Calculated properties

With HSE06 hybrid DFT, we obtain for Cs3P11 (R32) a calculated smallest direct gap of 2.81 eV.

Calculations on Sc4CSb2 (I4/mmm) with r2SCAN meta-GGA yield a bulk modulus B_0 of 84 GPa.

With r2SCAN meta-GGA, we obtain for Cu2ThO4 (I41/a) a volume of 12 Å³ per atom.

Calculations on Ce(HPO3)2 (P-3m1) with r2SCAN+rVV10 yield a ρ of 3.36 g cm⁻³, an energy relative to competing phases of 120 meV per atom and a cohesive energy (E_coh) of 5.29 eV/atom.

Calculations on LiCuBrCl (R3m) with r2SCAN+D4 yield a magnetization M of 0.0 μ_B/atom.

Calculations on HfS2 (R-3m) with r2SCAN meta-GGA yield a magnetization M of 0.0 μ_B/atom.

With TASK, we obtain for AgAl5S8 (F-43m) a calculated TASK lowest direct band gap minus fundamental band gap of 0.00 eV.

Calculations on ilmenite-type MnSnO3 with r2SCAN+U+rVV10 yield a magnetization M of 0.0 μ_B/atom.

Calculations on rock-salt BaS (Fm-3m) with HSE06 hybrid DFT yield a calculated energy band gap of 3.1 eV. Experimentally, it has a band gap of 4.0 eV.

Calculations on a 2D form of BAs (P63/mmc) (thickness of 2 layers) with DFT-LDA (remark: doubtful: differences from other cells or methods may come from unequal k-meshes, smearings or other settings) yield an energy of cleavage of 0.1 J/m^2.

With DFT (PBE), we obtain for CsKIBr (Pmma) a ρ of 2.66 g cm⁻³ and a cohesive energy (E_coh) of 2.67 eV/atom.

With a learned potential, quasi-harmonic to first order, on a structure that the potential relaxed and DFT didn't, we obtain for Pd2In3Pb (Pmma) a mean linear thermal expansivity at 300 K calculated with a machine-learned force field (MLFF) of 14.7 ppm/°C, a mean linear thermal expansion coefficient from 300 to 1000 K predicted by a machine-learning potential of 15.0 ppm/°C, an average Grüneisen parameter at 300 K from a machine-learning potential of 1.95, a thermal pressure coefficient αK_T at 300 K (MLIP) of 3.57 MPa/K, an α_a(300 K) from a machine-learned interatomic potential of 15.0 ppm/°C and a linear thermal expansion coefficient along the b axis at 300 K from a machine-learned potential of 14.5 ppm/°C.